First-principles data

Crystal  Symmetry  Theory  Magnetic moment [μB/formula unit]
BaMgF4  I41/a  r2SCAN0  0.00